DFT results

At the HSE06+D3 level, wakefieldite-(Nd) (neodymium vanadate) (remark: the highest of several in any direction) shows a long-wavelength LO phonon frequency ωLO of 993 1/cm.